Within r²SCAN+rVV10, SrInP (space group P3m1, No. 156) is found to have a cell volume V (Z = 1) of 84.27 Å³. Within DFT (r2SCAN), Ba3Ti2Tc2O11 (space group Cmm2) is found to have a volume of the unit cell of 459.4 Å³ and a number of atoms in the cell of 36. NaAuIn3Pb (space group P4/nmm) was studied in DFT (r2SCAN), where its cell volume (12 atoms) equals 318.5 Å³. Within MACE-MPA-0 (machine-learned potential), YbNi2B2C (space group I4/mmm, No. 139) is found to have a unit cell volume (Z = 2) of 130.5 Å³. Within DFT (PBEsol), Ag4Zn2Al (space group I4/mmm, No. 139) is found to have a unit cell volume of 235.7 Å³, a number of atoms in the cell of 14 and a volume per atom of 16.84 Å³. Ne (space group Fm-3m, No. 225) was studied in vdW-DF3-opt2, where its cell volume equals 76.76 Å³ and its number of atoms in the cell equals 4. Within r²SCAN+rVV10, PbGe3S4 (space group Pm, No. 6) is found to have a unit-cell volume (Z = 1) of 176.7 Å³. Within vdW-DF, MgAg2 (space group Fd-3m, No. 227) is found to have a volume of the unit cell (24 atoms) of 502.7 Å³ and a volume per atom of 20.95 Å³. PdRu (space group P-3m1, No. 164) was studied in SevenNet-l3i5 (machine-learned potential), where its unit cell volume equals 118.4 Å³ and its number of atoms in the cell equals 8. Within DFT (r2SCAN), MnAl2B2 (space group P4/mbm) is found to have a cell volume V of 100.4 Å³ and a number of atoms in the cell of 10. Within SevenNet-0 (machine-learned potential), MoCoNi2Si5 (space group Imm2) is found to have a cell volume V (18 atoms) of 241.5 Å³. Within DFT (r2SCAN), Ti2CN (space group P6_3/mmc, No. 194) is found to have a conventional cell volume of 79.92 Å³, a number of atoms in the cell of 8 and a volume per atom of 9.990 Å³. MnFeB8 (space group P2/m, No. 10) was studied in HSEsol, where its volume of the unit cell (Z = 1) equals 69.61 Å³ and its volume per atom equals 6.961 Å³. Within DFT (r2SCAN), Ba2Pd3In4Sn (space group P-4m2, No. 115) is found to have a conventional cell volume of 258.1 Å³ and a number of formula units Z of 1. Co3Au3Sn2 (space group Amm2, No. 38) was studied in MACE-MPA-0 (machine-learned potential), where its cell volume (16 atoms) equals 274.5 Å³ and its volume per atom equals 17.15 Å³. Sr3Sc4O9 (space group R-3, No. 148) was studied in rigid-ion Morse (force field), where its conventional cell volume (hexagonal axes, 48 atoms) equals 670.5 Å³.